Calculated properties

We ran r2SCAN on AcAuZn (P63/mmc) and found that its Bader partial charge averaged over Ac sites is 1.68 e, its Bader partial charge averaged over Au sites is -1.46 e and its Bader partial charge averaged over Zn sites is -0.22 e.

When RbMgAuSe$_2$ (P2/c, No. 13) is calculated with optB86b-vdW, the ΔE$_f$ is -0.97 eV/atom.

We ran r2SCAN+rVV10 on BiInO$_4$ (Cmmm, No. 65) and found that its ΔE$_f$ is -1.37 eV/atom.

We ran r2SCAN on Cs$_4$NaHg$_3$F$_{12}$ (Im$\bar{3}$m, No. 229) and found that its ΔE$_f$ is -2.30 eV/atom.

We ran PET-OMAD-S (machine-learned potential) on HfTa$_3$P$_2$ (I4mm, No. 107) and found that its ΔE$_f$ is -0.73 eV/atom.

We ran r2SCAN on Sc$_2$Re (I4/mcm, No. 140) and found that its volume per atom is 20.6 Å³/atom.

We ran r2SCAN with HSE06 band edges on gallium on the indium site in In$_3$GaP$_4$ (P$\bar{4}$3m, No. 215) (in the growth that favours it most) and found that its formation energy with the Fermi level at midgap is 0.10 eV.

We ran LAK on SrH$_2$PbO$_2$Cl$_2$ (Cm, No. 8) (remark: doubtful) and found that its electron effective mass m* is 0.91 m0.

When AgGa$_2$SbSe$_2$ (I$\bar{4}$m2, No. 119) is calculated with PBEsol, the DOS near E$_F$ (about ±0.2 eV) is 0.062 states/eV per atom, the Voigt–Reuss–Hill shear modulus is 21.02 GPa, the Hill Young's modulus E$_H$ is 56.01 GPa, the c$_{11}$ is 89.33 GPa, the c$_{12}$ is 30.47 GPa and the c$_{13}$ is 46.52 GPa.

When Eu3WO6Cl3 (P63/m) is calculated with r2SCAN, the principal component of the electric field gradient at the chlorine site is -3.66 ×10²¹ V/m², the EFG asymmetry parameter η at the Cl site is 0.13, the abs(C$_Q$) for Cl is 7.24 MHz and the highest ν$_{NQR}$(Cl) is 3.63 MHz.

We ran r2SCAN+rVV10 on NiFe$_2$O$_4$ (100) [spinel (110)] on GaAs (110) and found that its work of separation W$_{sep}$ is 1.42 J m⁻², its smallest cross-interface atomic separation is 1.93 angstrom and its potential step due to the interface dipole is 0.23 eV.

We ran r2SCAN on LiLa$_2$CuO$_2$Se$_2$ (P$\bar{4}$m2, No. 115) and found that its lowest ω$_{opt}$(Γ) (< 0 if imaginary) is 65.37 1/cm, its relative permittivity ε$_r$ (electronic contribution, averaged over directions) is 6.178, its orientationally averaged refractive index in the long-wavelength limit is 2.486 and its birefringence n$_∥$ − n$_⊥$ relative to the optic axis is -0.122.